1. orthorhombic Li₅O(OH)₃ in Ama2: r2SCAN meta-GGA harmonic heat capacity per volume at 298 K by r2SCAN 3.27 MJ/(m³·K)
2. L10 AuCu, +1.5% biaxial strain in the (001) plane, other dimensions held: DFT (PBEsol) lowest optical phonon at the zone centre (negative if imaginary) 147.3 cm⁻¹
3. triclinic Ni₅Os₃Ta₄Te₈ in P1: r2SCAN+rVV10 density 10.61 g/cm³, energy above competing phases 64 meV/atom, cohesive energy 5.49 eV/atom, states at Fermi level 0.45 per eV per atom
4. orthorhombic RbO₃ in Amm2: r2SCAN meta-GGA formation energy -0.7 eV/atom
5. A15 V3As in Pm-3n: DFT (PBEsol) (remark: without LO-TO splitting) highest zone-center phonon frequency 309 cm-1
6. beta-LiAl in Fd3̄m, -1% uniaxial strain along [110]: PBE+D3(BJ) density of states within about 0.2 eV of the Fermi level 0.169 states/eV per atom, mean Fermi velocity 5.437 10⁵ m/s, energy relative to the unstrained cell 0.389 meV/atom, uniaxial stress, positive in tension -0.951 GPa
7. orthorhombic ordered Na₀.₂₅Li₀.₇₅I in Pmn2₁: r2SCAN+rVV10 lowest optical vibration at Γ 24 cm⁻¹, highest vibration at Γ, with the longitudinal shift 327 cm⁻¹
8. 3C-SiC in F-43m, +2.4% uniaxial strain along [110], other dimensions held: DFT (PBE) calculated smallest direct gap 4.308 eV; vs measured: unstrained SiC (cubic, F-43m): smallest direct gap = 6.0 eV (300 K)
9. Li10Zn2O7 in P-1: r2SCAN meta-GGA density 3.03 g/cm³, energy above competing phases 35 meV/atom, cohesive energy 3.93 eV/atom
10. tetragonal TiAgAl₂ in P4/mmm: r2SCAN meta-GGA lowest optical phonon at the zone centre (negative if imaginary) 96.74 cm⁻¹, resistivity from phonons at 300 K (in the basal plane) 26.04 μΩ cm, resistivity from phonons at 300 K (along c) 28.76 μΩ cm, electron-phonon coupling constant λ 0.471, electrons' mean free path at 300 K 5.617 nm
11. trigonal AlBPSb in P3m1: GW (G0W0@PBEsol) calculated smallest direct gap 1.797 eV
12. orthorhombic ordered Rb₂Mg₀.₅Hg₀.₅F₄ in Cmmm: r2SCAN+rVV10 density 4.79 g/cm³, cohesive energy 3.84 eV/atom
13. trigonal V₂WOs₂Si in P3̄m1: r2SCAN meta-GGA volume 13 Å³/atom
14. monoclinic RuPd₆Pt₉P₂ in C2/m: r2SCAN meta-GGA density 15.83 g/cm³, energy above competing phases 35 meV/atom, cohesive energy 5.13 eV/atom, states at Fermi level 0.73 per eV per atom
15. hexagonal Ni₂P: r2SCAN meta-GGA density 7.54 g/cm³, cohesive energy 4.72 eV/atom, states at Fermi level 0.64 per eV per atom; vs measured: density = 7.33 g/cm³ (hexagonal, theoretical density)
16. rhombohedral Sb₂Se₂S in R3̄m: r2SCAN+rVV10 hole mass in the heaviest direction 0.23 mₑ, holes' distance to the next band at their edge 2.00 eV, electrons' least distance to the next band, among the states near their edge 0.80 eV, holes' least distance to the next band, among the states near their edge 1.72 eV, mean hole mass within the layers 0.23 mₑ
17. triclinic V₂MoO₈ in P1, no spin: r2SCAN+rVV10 density 3.82 g/cm³, cohesive energy 5.82 eV/atom
18. hexagonal SrAg₃In₂ in P6/mmm: r2SCAN meta-GGA net magnetic moment 0.0 μB/atom
19. WMoB in P3m1: DFT (PBEsol) density of states within about 0.2 eV of the Fermi level 0.403 states/eV per atom, mean Fermi velocity 5.771 10⁵ m/s, shear modulus (Hill average) 165.7 GPa, Young's modulus (Hill average) 416.9 GPa, elastic constant C11 503.1 GPa, elastic constant C12 151.0 GPa
20. ThCr2Si2-type BaNi₂As₂(101), 3.8 Å film: DFT (PBE) work function 4.3 eV
21. trigonal Cs₁₄Zr₇AsF₃₉ in P3: r2SCAN meta-GGA (remark: without LO-TO splitting) highest zone-center phonon frequency 567 cm-1
22. tetragonal Li₂Ti₃Al₅ in P4/mmm: r2SCAN meta-GGA density 3.13 g/cm³, energy above competing phases 46 meV/atom, cohesive energy 3.84 eV/atom, states at Fermi level 0.46 per eV per atom
23. antifluorite Na2Se in Fm-3m, -1.5% uniaxial strain along [001]: HSE06+D3(BJ) calculated band gap 3.0 eV
24. trigonal LiAgB₂H₈ in P3m1: PBE0@PBE calculated band gap 5.8 eV